DFT results

With PET-OMat-S (machine-learned potential), we obtain for SnAu3Pd (P3m1, No. 156) a volume of the conventional unit cell of 101.2 Å³ and a number of formula units Z of 1. Calculations on Mo4VNb (P21/m, No. 11) with r2SCAN yield a volume of the unit cell of 186.7 Å³, a number of formula units Z of 2 and a volume per atom of 15.56 Å³. With r2SCAN, we obtain for Cs2RbFeF6 (Fm-3m) a unit-cell volume of 784.9 Å³, a number of atoms in the cell of 40 and a volume per atom of 19.62 Å³. With r2SCAN, we obtain for Cu2Au4Ni (I4/mmm, No. 139) a cell volume V of 220.8 Å³ and a number of formula units Z of 2.